Simulation summary

Ti3Mo2 (space group #166) (+2% (0001) biaxial strain, out-of-plane dimension fixed) was studied in hybrid DFT (HSE06) (remark: without LO-TO splitting), where its top optical phonon equals 258 cm⁻¹.